Computed values

compound & space group & theory & remark & result \\
\hline
AlMnLaO4 & P3 & r2SCAN+U & the magnetic order is undecided & maximum magnetic moment on an individual atom 4.18 μB; magnetization 0.08 T; energetic preference for ferromagnetism over the lowest-lying alternative ordering -78 meV per magnetic atom \\
Fe5Te4 & I4/m & r²SCAN & - & maximum magnetic moment on an individual atom 2.93 μB; magnetization 0.00 T; abs(P(EF)) 0.00 %; energetic preference for ferromagnetism over the lowest-lying alternative ordering -9 meV per magnetic atom \\